Calculated properties

Q: What does DFT (r2SCAN) give for interstitial Si in LaNi2ZnAl4 in Immm (remark: with the framework broken)?
A: The binding energy of one added Si atom is -0.79 eV.